Calculated properties

[r2SCAN] CaCu4O3 (No. 51): mass density = 6.04 g/cm³
[r2SCAN] Ti2Si (No. 189): Ti-projected mean phonon frequency = 238 cm^-1, Si-projected mean phonon frequency = 318 cm^-1